Calculated properties

With r²SCAN+rVV10, we obtain for La4As3S (Cmmm) a total magnetic moment of 0.00 μB per formula unit.